With r²SCAN+rVV10, we obtain for CdI2-type MgI2 in P-3m1 a pressure coefficient of the band gap dE_g/dP of -135 meV/GPa, a theoretical derivative of the band gap with respect to ln V of 2.21 eV, a theoretical change in the smallest direct energy gap per unit volumetric strain of -0.14 eV and a B of 16.4 GPa.